compound, space group, functional, entropy of lattice vibrations at 50 K [J/(mol K)], entropy of lattice vibrations at 100 K [J/(mol K)], entropy of lattice vibrations at 200 K [J/(mol K)], entropy of lattice vibrations at 298 K [J/(mol K)], entropy of lattice vibrations at 600 K [J/(mol K)], entropy of lattice vibrations at 1000 K [J/(mol K)]
Ba3Zr2TiO9, P-3m1, r2SCAN, 26, 98, 243, 357, 592, 777
Ba2TaN3, C2/c, r2SCAN, 24.0, 64.8, 129.6, 175.8, 269.4, 343.2
SrAu2S4, I4_1/a, r2SCAN, 30.1, 80.5, 165.2, 225.4, 341.6, 429.1
MgMnSnO4, Imma, r2SCAN+U, 6.3, 26.6, 79.1, 127.4, 233.1, 318.5
La3HfSb5, P6_3/mcm, r2SCAN+rVV10, 58.5, 162.0, 301.5, 387.9, 542.7, 657.0
CaNi(CO3)2, R-3, r2SCAN+U, 8, 37, 103, 159, 286, 397
Cs3(B12H12)Cl, R-3m, r2SCAN, 76, 160, 269, 367, 644, 918
GaAlP2, R3m, r2SCAN, 6.0, 23.2, 60.8, 92.0, 155.2, 204.8
Rb2NaVOF5, I4mm, r2SCAN+U, 27, 90, 200, 281, 442, 566
chalcopyrite MgSnSb2, -, r2SCAN+rVV10, 30.0, 68.0, 124.0, 160.8, 228.8, 279.2
KMgMnCl6, C2/c, r2SCAN+U+rVV10, 44.1, 117.0, 234.9, 315.9, 466.2, 579.6
Li2CdI4, I-4, r2SCAN+rVV10, 82.6, 157.5, 256.2, 320.6, 438.9, 527.8
Ti(TeO3)2, P2_1/c, r2SCAN, 25.2, 65.7, 142.2, 204.3, 338.4, 447.3
SrCrF5, C2/c, r2SCAN+U, 18.2, 55.3, 125.3, 179.9, 291.2, 377.3
NiTa2O6 (nickel tantalate), P321, r2SCAN+U, 9.0, 36.0, 102.6, 162.9, 296.1, 405.0
Y2Pd2O7, Fd-3m, r2SCAN, 8, 40, 118, 190, 354, 487
ordered Hf0.25Zr0.75O2, P1, r2SCAN, 2.1, 10.5, 32.4, 52.5, 97.2, 133.5
Ag2AlTe3, Cc, r2SCAN+rVV10, 59.4, 123.6, 210.6, 266.4, 368.4, 444.6
Ag2MnCr2S6, C2/m, r2SCAN, 47, 111, 231, 323, 503, 640
La3FeInS7, P6_3, r2SCAN, 50, 143, 298, 406, 607, 758
CrGeNbO6, P4_2nm, r2SCAN+U, 4.5, 23.4, 80.1, 136.8, 266.4, 374.4
Ta2FeB2, P4/mbm, r2SCAN, 4.5, 24.0, 66.0, 101.5, 176.5, 237.5
Ca2GeO4 (dicalcium germanate), P2_1/c, r2SCAN, 7.7, 34.3, 94.5, 144.2, 249.9, 334.6
Ca3ZnCoO6, C2/c, r2SCAN+U, 8, 43, 134, 213, 383, 517